First-principles data

Formula; Symmetry; Method; Remark; Result
black orthorhombic CsPbI3; -; r2SCAN; -; "unit cell volume 931.9 Å³; number of formula units Z 4"
lithium scandium selenide LiScSe2; R3m, no. 160; PBEsol; -; "cell volume (hexagonal axes) 309.7 Å³; number of formula units Z 3"
Sn2S3Se; P3m1; PBE+D3(BJ); -; "unit cell volume (12 atoms) 279.2 Å³; volume per atom 23.27 Å³"
intermetallic ZrNbMo4; P-3m1, no. 164; PBEsol; -; "conventional cell volume 98.34 Å³; number of formula units Z 1"
CuNb2O6; P42/mnm; r2SCAN; -; "cell volume V 204.7 Å³; number of formula units Z 2"
gold oxide AuO2; Fd-3m, no. 227; MACE-MPA-0 (machine-learned potential); -; "volume of the conventional unit cell (Z = 16) 781.0 Å³; volume per atom 16.27 Å³"
hafnium tin oxide HfSnO4; I4_1/amd, no. 141; r2SCAN; -; "volume of the conventional unit cell 311.7 Å³; number of formula units Z 4"
BeZnGe2As4; I-4, no. 82; PBEsol; -; unit-cell volume (16 atoms) 334.9 Å³
AlB2-type LuB2; P6/mmm, no. 191; CHGNet 0.3.0 (machine-learned potential); -; cell volume V (3 atoms) 33.55 Å³
hafnium tungsten nitride HfWN2; P-6m2, no. 187; PBEsol; -; "cell volume V 43.13 Å³; number of atoms in the cell 4; volume per atom 10.78 Å³"
wurtzite MnTe; P63mc; r2SCAN; not the ground state; "conventional cell volume 129.9 Å³; number of formula units Z 2"
intermetallic ZrRhPdAu; Pmmm, no. 47; LDA; -; volume of the conventional unit cell (Z = 1) 62.54 Å³
PbSn2S2Se; Cmc2_1, no. 36; r2SCAN; -; volume of the unit cell (24 atoms) 672.0 Å³
nickel hydride NiH; P6_3/mmc, no. 194; r2SCAN; -; "cell volume (4 atoms) 24.88 Å³; volume per atom 6.220 Å³"
Al2NP; P-6m2, no. 187; PBE+D3(BJ); -; "cell volume 76.92 Å³; number of atoms in the cell 4"
zirconium cobalt germanide ZrCoGe; Pnma, no. 62; HSE06; -; "unit-cell volume 182.5 Å³; number of atoms in the cell 12"